{"formula": "SSeSn", "sg": "P63mc, No. 186", "xc": "PBE+D3(BJ)", "cell volume (Z = 2) [Å³]": 143.1}
{"formula": "NiRhSc2", "sg": "P4/mmm, No. 123", "xc": "r2SCAN-L", "cell volume (Z = 1) [Å³]": 64.99}
{"formula": "O3TeZn", "sg": "Pnma, No. 62", "xc": "r2SCAN+rVV10", "cell volume [Å³]": 240.2, "number of atoms in the cell": 20, "volume per atom [Å³]": 12.01}
{"formula": "ZrNb3Si4", "sg": "Pmm2", "xc": "DFT (PBEsol)", "cell volume (Z = 1) [Å³]": 127.3}
{"formula": "LuOsRe2Si2", "sg": "Amm2, No. 38", "xc": "r2SCAN meta-GGA", "cell volume (Z = 4) [Å³]": 388.6}
{"formula": "Ag2As2AuK3", "sg": "P2/c, No. 13", "xc": "r2SCAN meta-GGA", "cell volume [Å³]": 440.8, "number of atoms in the cell": 16, "volume per atom [Å³]": 27.55}
{"formula": "As2CrMn", "sg": "Pmn21, No. 31", "xc": "HSE06 hybrid DFT", "remark": "doubtful: it relaxed to a cell whose proportions differ from the given one's by over 8%", "cell volume (8 atoms) [Å³]": 141.7}
{"formula": "Cu3In2O6Sc", "sg": "C2/m, No. 12", "xc": "DFT (PBEsol)", "cell volume (Z = 2) [Å³]": 320.5}
{"formula": "LuOsPd", "sg": "P1, No. 1", "xc": "r2SCAN meta-GGA", "cell volume (75 atoms) [Å³]": 1327}
{"formula": "Bi15Ca38Mn7N15", "sg": "C2/m, No. 12", "xc": "r2SCAN+rVV10", "cell volume (150 atoms) [Å³]": 3262}
{"formula": "La3Sn", "sg": "Pm-3m, No. 221", "xc": "PW91", "cell volume (Z = 1) [Å³]": 128.6}
{"formula": "AsNO", "sg": "I212121, No. 24", "xc": "r2SCAN+rVV10", "cell volume (12 atoms) [Å³]": 173.3}
{"formula": "D022 Al3Hf", "xc": "r2SCAN meta-GGA", "cell volume [Å³]": 136.2, "number of atoms in the cell": 8}
{"formula": "Cl12Ge2PdRb2", "sg": "C2/m, No. 12", "xc": "r2SCAN+rVV10", "cell volume (Z = 2) [Å³]": 995.2}
{"formula": "CdCr4O9", "sg": "P4/n, No. 85", "xc": "PBE+U", "cell volume [Å³]": 348.9, "number of atoms in the cell": 28}
{"formula": "Co3Pd2Pt2", "sg": "I4/mmm, No. 139", "xc": "EAM (force field)", "remark": "doubtful: it relaxed to a cell whose proportions differ from the given one's by over 8%", "cell volume (14 atoms) [Å³]": 181.7}
{"formula": "IrPt3", "sg": "Pm-3m, No. 221", "xc": "r2SCAN+D3(BJ)", "cell volume [Å³]": 59.26, "number of atoms in the cell": 4}
{"formula": "BrCl5HfZr", "sg": "Cm, No. 8", "xc": "rev-vdW-DF2", "cell volume [Å³]": 424.9, "number of atoms in the cell": 16, "volume per atom [Å³]": 26.55}
{"formula": "Sr2N", "sg": "P-3m1", "xc": "DFT (PBEsol)", "cell volume (Z = 1) [Å³]": 85.89, "volume per atom [Å³]": 28.63}
{"formula": "CaCdO6WZn", "sg": "R3, No. 146", "xc": "DFT-LDA", "cell volume (hexagonal axes) [Å³]": 359.8, "number of formula units Z": 3}
{"formula": "Bi2O7Pt2", "sg": "Fd-3m, No. 227", "xc": "r2SCAN meta-GGA", "cell volume [Å³]": 1133, "number of atoms in the cell": 88}
{"formula": "CrGa4Ge", "sg": "I4/m", "xc": "r2SCAN meta-GGA", "cell volume (48 atoms) [Å³]": 856.3}
{"formula": "ilmenite CdTiO3", "sg": "R-3", "xc": "r2SCAN+rVV10", "cell volume (hexagonal axes, Z = 6) [Å³]": 351.3}
{"formula": "In2NiS4", "sg": "I-4, No. 82", "xc": "MACE-MPA-0 (machine-learned potential)", "cell volume (14 atoms) [Å³]": 329.8}
{"formula": "Mg3ScTe4", "sg": "Cmmm, No. 65", "xc": "PET-OMat-S (machine-learned potential)", "cell volume (16 atoms) [Å³]": 427.9}
{"formula": "CeSi", "sg": "Pnma, No. 62", "xc": "RPBE", "cell volume [Å³]": 191.8, "number of formula units Z": 4, "volume per atom [Å³]": 23.97}
{"formula": "AsMg2P2SbSi2", "sg": "P1, No. 1", "xc": "MACE-MPA-0+D3(BJ) (machine-learned potential)", "cell volume (8 atoms) [Å³]": 184.0, "volume per atom [Å³]": 23.00}
{"formula": "AgH4K3", "sg": "Imm2, No. 44", "xc": "DFT (PBEsol)", "cell volume (Z = 2) [Å³]": 305.1, "volume per atom [Å³]": 19.07}
{"formula": "Pb2S3Se", "sg": "Pm, No. 6", "xc": "PET-OMat-S (machine-learned potential)", "cell volume [Å³]": 176.6, "number of formula units Z": 1, "volume per atom [Å³]": 29.43}
{"formula": "Ag2BaO4", "sg": "I41/a, No. 88", "xc": "r2SCAN+U", "cell volume (Z = 4) [Å³]": 422.8, "volume per atom [Å³]": 15.10}
{"formula": "GeNi3Pt3Si2", "sg": "I-4m2, No. 119", "xc": "PET-OMat-S (machine-learned potential)", "cell volume [Å³]": 264.0, "number of atoms in the cell": 18}
{"formula": "Fe2Ga5InLu8", "sg": "I4/mmm, No. 139", "xc": "r2SCAN+rVV10", "cell volume (32 atoms) [Å³]": 640.6}